DFT (r2SCAN) gives Ca5Si2N6 (C2/c) an E(VB) − E(VB−1) of 0.11 eV.
r2SCAN+U gives monoclinic Cr2HfO8Rb (#12) a 3d-projected local density of states at the Fermi level per eV per chromium atom of 0.74, a 5d-projected local density of states at the Fermi level per eV per hafnium atom of 0.16 and a 2p-projected local density of states at the Fermi level per eV per oxygen atom of 0.14.
r2SCAN+rVV10 predicts that AgTaNbS4 (P3m1) has a ħω_p of 2.47 eV, a √⟨v_F²⟩ of 3.51 ×10⁵ m/s, a product of resistivity and mean free path of 28.7 ×10⁻¹⁶ Ω m², a minimum unscreened plasma frequency of 0.47 eV, a maximum plasma energy ħω_p of 3.00 eV and a ρλ along the most favorable axis of 19.4 ×10⁻¹⁶ Ω m².
r2SCAN+rVV10 with HSE06 band edges gives Pm_Ca in monoclinic Al2As4Ba2Ca (#12) (growth conditions giving the lowest defect formation energy) an E_f(q = +1, EF = E_VBM) of -0.41 eV and an E_f(q = 0, EF = E_VBM) of 0.41 eV.